Calculated properties

AlB2-type manganese diboride
functional: PBE+D3
spin magnetic moment of Mn: 2.13 Bohr magnetons
experiment: ordered moment = 2.6 μB (for Mn, 77 K)

calcite-type manganese carbonate
functional: vdW-DF2
spin magnetic moment of Mn: 4.22 Bohr magnetons
experiment: ordered moment = 5 μB (calcite, for Mn)